[r2SCAN] Cu2CdSiTeS3 [Cm], at 300 K: frequency at which the normalised accumulated lattice thermal conductivity for 100 nm crystallites reaches 50% = 37 1/cm, frequency at which the normalised accumulated lattice thermal conductivity for 100 nm crystallites reaches 90% = 71 1/cm
[r2SCAN] TaNbB4 [P6/mmm], (11-24) surface: vacuum work function = 4.28 eV